Simulation summary

At the BEEF-vdW level, IrCoAl2 [P4/mmm, #123] shows a unit cell volume (16 atoms) of 205.6 Å³.

At the r2SCAN+rVV10 level, Cs2CaBr6 [P2/m, #10] shows a cell volume V of 360.7 Å³ and a number of formula units Z of 1.

At the r2SCAN meta-GGA level, WTi3Mo2C6 [C2/m, #12] shows a unit cell volume (Z = 2) of 244.3 Å³.

At the rev-vdW-DF2 level, Ta2Bi [P4/nmm, #129] shows a conventional cell volume (Z = 2) of 135.1 Å³ and a volume per atom of 22.51 Å³.

At the r2SCAN meta-GGA level, Ti4SiC2 [Cmcm, #63] shows a conventional cell volume of 355.6 Å³, a number of formula units Z of 4 and a volume per atom of 12.70 Å³.

According to PET-MAD-S 1.6 (machine-learned potential), Y2F3Cl3 [P-6m2, #187] has a unit cell volume of 136.0 Å³ and a number of atoms in the cell of 8.

At the r2SCAN meta-GGA level, TaNbC2 [Pm, #6] shows a volume of the conventional unit cell of 134.4 Å³, a number of formula units Z of 3 and a volume per atom of 11.20 Å³.

According to PET-OMAD-S (machine-learned potential), SrAu2ZrSe4 [Imm2, #44] has a volume of the unit cell (Z = 2) of 419.4 Å³.

According to rigid-ion Morse (force field), Sn4Si3GeO16 [Pmm2, #25] has a unit cell volume of 247.9 Å³, a number of atoms in the cell of 24 and a volume per atom of 10.33 Å³.

At the r2SCAN meta-GGA level, Pr3Ga3Ge2O10S3 [P-62c, #190] shows a cell volume V of 655.2 Å³, a number of formula units Z of 2 and a volume per atom of 15.60 Å³.

At the DFT (PBEsol) level, HfTa3WC5 [I4mm, #107] shows a volume of the conventional unit cell (20 atoms) of 220.2 Å³ and a volume per atom of 11.01 Å³.

At the PET-OMat-S (machine-learned potential) level, Ni3AgCu2Sn2 [Cmmm] shows a volume of the conventional unit cell (Z = 4) of 458.9 Å³.

According to r2SCAN meta-GGA, Ni6Sb2P [P-62m, #189] has a unit cell volume of 120.7 Å³ and a number of atoms in the cell of 9.

At the AM05 level, BaPbAsI [Pmm2] (remark: doubtful: it relaxed to a cell whose proportions differ from the given one's by over 8%) shows a cell volume V of 196.7 Å³ and a number of atoms in the cell of 4.

According to HSE06 hybrid DFT, LiLuO2 [I4_1/amd, #141] has a unit cell volume of 192.0 Å³ and a number of atoms in the cell of 16.

At the r2SCAN meta-GGA level, Sc8In [I4/mmm, #139] shows a unit cell volume of 437.3 Å³ and a number of formula units Z of 2.

According to r2SCAN meta-GGA, LaPdCuCd [R3m, #160] has a unit cell volume (hexagonal axes, 12 atoms) of 259.3 Å³ and a volume per atom of 21.61 Å³.

At the SevenNet-l3i5 (machine-learned potential) level, Fe4Co6Pd5Pt [P-1, #2] shows a cell volume V (16 atoms) of 210.2 Å³.

According to HSE06 hybrid DFT, ZrTaSi [P4/nmm] has a unit-cell volume of 108.4 Å³ and a number of formula units Z of 2.

According to PET-OMat-S (machine-learned potential), Al2C [P-3m1, #164] has a unit cell volume (Z = 1) of 36.95 Å³.

According to DFT (PBEsol), ScMoN3 [Ama2, #40] has a volume of the unit cell (20 atoms) of 257.0 Å³.

According to MACE-MPA-0 (machine-learned potential), Ti2PdAg [Pmm2, #25] has a cell volume of 65.24 Å³ and a number of formula units Z of 1.

According to r2SCAN+rVV10, Y2Mn2Te5 [C2/m, #12] has a unit cell volume of 1189 Å³ and a number of atoms in the cell of 36.

At the EAM (force field) level, tetrataenite (FeNi) shows a cell volume V of 20.64 Å³ and a number of formula units Z of 1.

According to r2SCAN meta-GGA, NbPSe [Immm, #71] has a unit-cell volume (12 atoms) of 211.2 Å³.

At the AM05 level, ordered Si0.375Ge0.625 [P-43m, #215] shows a unit-cell volume (8 atoms) of 175.3 Å³ and a volume per atom of 21.91 Å³.

At the DFT (PBEsol) level, Ba4In4AsP3 [Pm, #6] shows a unit cell volume of 356.1 Å³ and a number of formula units Z of 1.

At the DFT (PBEsol) level, HfTiSiGe [Pm, #6] shows a cell volume of 129.4 Å³ and a number of atoms in the cell of 8.

At the r2SCAN meta-GGA level, ZnAu2F8 [P4/mcc, #124] shows a volume of the conventional unit cell of 312.0 Å³ and a number of formula units Z of 2.

According to r2SCAN meta-GGA, ZrMnNi6 [P4/mmm, #123] has a cell volume (Z = 1) of 96.27 Å³.

According to HSE06+D3, CdI2-type YbI2 has a cell volume V (3 atoms) of 123.7 Å³.

According to DFT (PBE), cubic CaF2 has a unit-cell volume of 167.7 Å³ and a number of formula units Z of 4.